DFT results

According to r2SCAN meta-GGA, BaMg20B32 (space group P6/mmm) has a total spin moment per formula unit of 0.00 μB.